Q: What does r2SCAN give for Sc5HfAu6 (Immm)?
A: The imaginary part of the interband dielectric function at 3 eV is 8.3 and the imaginary part of the interband dielectric function at 5 eV is 7.8.

Q: What does r2SCAN give for Ir2Cu2Pd (C2/m)?
A: The volume per atom is 13.4 A^3/atom.